r²SCAN run on La2Ni8As [No. 38] finished: N_5d(E_F) of La in states/(eV·La atom) = 0.33, N_4f(E_F) of La in states/(eV·La atom) = 0.044, N_3d(E_F) of Ni in states/(eV·Ni atom) = 0.69, N_4s(E_F) of As in states/(eV·As atom) = 0.033, N_4p(E_F) of As in states/(eV·As atom) = 0.29
r2SCAN+SOC run on Ca2AgScTe4 [No. 10] (remark: The undoped crystal's own electrons and holes change the coefficient by 10 μV/K or more up to 10¹⁹ per cm³ at 600 K and up to 10²⁰ at 900 K, and the second set's often at heavier doping and lower temperature too. Those values, of which some even have their sign reversed, hang on the gap, and on giving electrons and holes the same relaxation time. r2SCAN usually makes a gap too narrow. HSE06 gives these bands a gap of 0.77 eV) finished: 300 K intrinsic carrier concentration = 3.5e+16 per cm³, 600 K intrinsic carrier concentration = 2.4e+18 per cm³, 900 K intrinsic carrier concentration = 1.4e+19 per cm³
r2SCAN+SOC run on AcTeCl [No. 129] finished: spin-orbit splitting energy Δ_0 of the valence band = 1.00 eV, SOC-induced valence-band spin splitting = 0.00 meV, valence-band linear Rashba/Dresselhaus spin-splitting coefficient = 0.00 eV Å, conduction band spin-splitting energy = 0.00 meV, coefficient α of the linear-in-k spin splitting in the conduction band = 0.00 eV Å
HSE06 run on cuprite Cu2O, diffusion of interstitial Co, charge state +1, unpaired electrons: 2 (remark: The search reached its limit of time before it had tried every likely hop, so a lower path is likelier than usual) finished: 3D migration barrier = 0.67 eV
r2SCAN+rVV10 run on antiperovskite Ba3SnO [Pm-3m] (remark: has imaginary modes; without LO-TO splitting) finished: top zone-centre optical mode = 176 1/cm
r²SCAN run on SrGa7 [No. 12] finished: resistivity × MFP, worst axis = 49.5 ×10⁻¹⁶ Ω m²
r²SCAN run on Y4Zr3O12 [P1] finished: Y 4d orbital occupancy per atom = 1.2, centre of gravity of the occupied Y 4d states with respect to the top of the valence band = -2.26 eV, Zr 4d orbital occupancy per atom = 1.7, centre of gravity of the occupied Zr 4d states with respect to the top of the valence band = -2.75 eV, O 2p orbital occupancy per atom = 4.9, centre of gravity of the occupied O 2p states with respect to the top of the valence band = -1.69 eV
r²SCAN run on Ba9Sn3N2(10-10) surface [No. 164], outermost layer 2 Ba, subsurface SnN finished: electron work function = 2.16 eV
r2SCAN+SOC run on CuIn [No. 194], neutral B interstitial (B_i), 24 atoms per supercell (remark: doubtful) finished: N(E) within ~0.4 eV of E_F = 0.322 states/eV per atom
r²SCAN run on La2Ni3IrSi4 [No. 115] finished: density of states at the Fermi level with spin-orbit coupling = 0.47 per eV per atom, atomisation energy per atom including spin-orbit effects = 5.50 eV/atom
r²SCAN run on Mg3La4Co2 [No. 10] finished: volume per atom = 27.1 A^3/atom
r²SCAN run on Ca2MgSbO6 [No. 14] finished: elastic stiffness C11 = 219 GPa, elastic stiffness C12 = 88.3 GPa, elastic stiffness C13 = 94.6 GPa, elastic stiffness C22 = 213 GPa, elastic stiffness C23 = 101 GPa, elastic stiffness C33 = 201 GPa
r2SCAN+rVV10 run on Cs4Ge3Br10 [No. 139] finished: distance to the convex hull = 8 meV/atom, cohesive energy E_c = 3.10 eV/atom, ρ_calc = 4.31 g/cm³
r2SCAN+rVV10 run on Tl2Se3 [No. 15] finished: mean atoms-in-molecules (AIM) charge on Tl = 0.52 e, mean atoms-in-molecules (AIM) charge on Se = -0.35 e
r²SCAN run on La2Pd3Ga [No. 69] finished: energy width ΔE of the hyperbolic window = 0.00 eV, absorptive part ε_2 of the interband dielectric function averaged from 800 to 2500 nm = 37
r2SCAN+U run on FePdF6 [No. 148] finished: volume magnetization μ_0M = 0.46 T